Calculated properties

formula	space group	functional	remark	result
PbCdMnF$_{6}$ (lead cadmium manganese fluoride)	P-31c, trigonal	r²SCAN+U	-	magnetic moment 5.00 μB per formula unit
Mo-Co compound MoCo$_{5}$	Cmmm, orthorhombic	r2SCAN	another spin order may be lower	magnetic moment 6.7 μB/formula unit
Co$_{2}$NiGe (cobalt nickel germanide)	P4/mmm, tetragonal	LDA	doubtful: it relaxed to a cell whose proportions differ from the given one's by over 8%	total spin moment 0.00 μB per formula unit
TiV$_{2}$Ta$_{3}$Ge$_{3}$ (titanium vanadium tantalum germanide)	Amm2, orthorhombic	MS1	another spin order may be lower	net magnetisation 3.07 μB per formula unit
Cu$_{9}$Al$_{3}$Ge (copper aluminum germanide)	P-42m, tetragonal	r2SCAN	-	total magnetic moment 0.00 μB/formula unit
Mn5Ga3	P4/mmm	r2SCAN	-	net magnetic moment 0.00 μB/formula unit
Pd$_{5}$TlAs (palladium thallium arsenide)	P4/mmm, tetragonal	r2SCAN	-	total spin moment per formula unit 0.00 μB
TiCuGe (titanium copper germanide)	I4/mmm, tetragonal	r2SCAN	-	total magnetization per formula unit 0.00 μ_B
Cu3Au-type Pt$_{3}$Mn	-	r2SCAN	-	total magnetic moment 4.55 μB/formula unit
Fe$_{7}$Ti$_{3}$O$_{15}$ (iron titanium oxide)	R-3, rhombohedral	r2SCAN	the magnetic order is undecided	net magnetic moment 12.0 μB/formula unit
V$_{3}$N$_{2}$ (vanadium nitride)	Pmn2$_{1}$, orthorhombic	r2SCAN	-	total magnetization per formula unit 0.00 μ_B
D8₈ Mn$_{5}$Si$_{3}$	-	vdW-DF3-opt2	-	magnetic moment 1.26 μB per formula unit
Ba$_{2}$CuMoO$_{6}$ (barium copper molybdenum oxide)	I4/mmm, tetragonal	r²SCAN+U	-	magnetic moment 0.00 μB/formula unit
AgNaGeS$_{3}$	Cc, monoclinic	r2SCAN	-	magnetic moment 0.00 μB per formula unit
NiAs-type CrTe	P6$_{3}$/mmc, hexagonal	r2SCAN	-	magnetic moment per formula unit 3.89 μB
InNiBr$_{3}$ (indium nickel bromide)	Pnma, orthorhombic	PBE	another spin order may be lower	net magnetic moment 2.00 μB per formula unit
NiNb$_{3}$Se$_{6}$ (nickel niobium selenide)	P6$_{3}$22, hexagonal	r2SCAN	-	total spin moment per formula unit 0.00 μB
PdNi	P4/nmm	PBE	-	total magnetization per formula unit 0.92 μ_B
CsMgVO$_{4}$ (cesium magnesium vanadium oxide)	R3, rhombohedral	r²SCAN+rVV10	-	net moment per formula unit 0.00 μB
YICl$_{2}$	Cmcm, orthorhombic	r²SCAN+rVV10	-	total magnetic moment 0.00 μB per formula unit
In2Ti5N3	R-3m	r2SCAN	-	magnetic moment per formula unit 0.00 μB
KCrIrAs$_{2}$ (potassium chromium iridium arsenide)	I-4m2, tetragonal	r2SCAN	-	total magnetic moment 0.00 μB/formula unit
PbMgC$_{2}$O$_{6}$	R-3, rhombohedral	rev-vdW-DF2	-	net magnetic moment 0.00 μB/formula unit
Rh$_{4}$Ge$_{4}$As$_{2}$S$_{7}$	Cmc2$_{1}$, orthorhombic	PBEsol	-	total magnetic moment 0.00 μB per formula unit
NiLaAsO$_{6}$	P6$_{3}$22, hexagonal	r2SCAN	-	total spin moment 0.00 μB/formula unit
AgAlGe2P4	I-42m	HSE06	-	magnetic moment 0.00 μB per formula unit
Mn2Fe3Ni5	P4/mmm	vdW-DF-cx	another spin order may be lower	magnetic moment 12.70 μB per formula unit
SnCdCu$_{2}$Se$_{3}$S	Cm, monoclinic	HSE06+D3	-	total magnetization per formula unit 0.00 μ_B
Hf$_{2}$MoSi$_{2}$ (hafnium molybdenum silicide)	P4/mbm, tetragonal	r2SCAN	-	net moment per formula unit 0.00 μB
Mg4ZnS5	P21	r2SCAN	-	total spin moment 0.00 μB per formula unit
Sc9K2RbTe12	C2/m	r²SCAN+rVV10	-	magnetic moment 0.00 μB/formula unit
TlTaS2	P-6m2	r²SCAN+rVV10	-	magnetic moment 0.00 μB per formula unit